ZrSiO4 in I41/amd, N on O's site next to P on Si's site by HSE06 (remark: N_O–P_Si(+6) may not be converged; shallow levels aren't counted) => highest thermodynamically stable charge state 6 e
α-Bi2SeO5 by r²SCAN+D3(BJ) => formation energy from the elements -1.23 eV per atom [lab value: formation enthalpy -884.5 kJ/mol, or -1.146 eV/atom (polycrystal, 298.15 K, decomposition equilibrium)]
Zr2S3 in No. 11 by HSE06 => calculated bandgap energy 0.00 eV
Ga2Mo2Ti in No. 127, (100) surface, slab thickness = 10.0 Å by r²SCAN+SOC (remark: doubtful: it includes the strain energy of another functional's geometry) => surface energy σ 2.76 J/m^2
TiCaSiO5 in No. 15, (110) surface, outermost layer O, subsurface CaSiO, from the bulk band edges by r²SCAN => surface ionization potential (IP) 7.98 eV
NaVO2(IO3)2·H2O in No. 4 by r²SCAN+rVV10 => calculated minimum direct band gap 3.38 eV, calculated band gap with SOC 3.25 eV
NiLaBaSe3 in No. 63 by r²SCAN+rVV10 => nearest-neighbour Ni–Se distance 2.45 angstrom, nearest-neighbour La–Se distance 2.94 angstrom, nearest-neighbour Ba–Se distance 3.28 angstrom
Al3La3Si2 in No. 63 by r²SCAN => number of electrons in occupied 3p states per Si atom 2.9, barycentre of the filled part of the Si 3p band referenced to the Fermi energy -2.84 eV
GaB3Sb2As2 in No. 8 by GGA-PBEsol => lowest optical phonon frequency at Γ (imaginary shown as negative) 34.15 cm^-1
Ni3Fe in No. 139 by HSE06 => average DOS within approximately ±0.2 eV of the Fermi level 0.306 states/eV per atom, degree of spin polarisation around E_F -33.87 %, largest local magnetic moment (spin contribution) 3.401 μB [lab value: Ni3Fe (phase not stated): ordered moment 2.91 μB (for Fe)]
MnLaGe2 in No. 63 by r²SCAN => average La Bader charge 1.48 e, average Mn Bader charge 0.45 e, average Ge Bader charge -0.97 e
Se2F in No. 1 by r²SCAN => Kurtz–Perry effective second-harmonic generation coefficient d_KP 35.8 pm/V, maximum SHG coefficient d for parallel pump and harmonic polarizations 71.3 pm/V, nonlinear optical Miller delta δ_M 0.148 pm/V
ordered MgSe0.2Te0.8 in No. 119 by GGA-PBEsol => lowest optical phonon frequency at Γ (imaginary shown as negative) 36.87 cm^-1, mean electronic dielectric constant ε_∞ 5.491, long-wavelength refractive index n_∞ averaged over polarisation directions 2.343, refractive index difference n_e − n_o 0.001
Pb6GeO8 in F-43m by G0W0 from r²SCAN => calculated E_g^G₀W₀ 3.69 eV
OsBeCaO5 in No. 15 by r²SCAN => calculated bandgap energy 0.00 eV
RbAg3Te2 in P-3m1, neutral Ag vacancy, 36-atom cell by LDA => calculated energy of the lowest unoccupied state relative to the highest occupied state 0.453 eV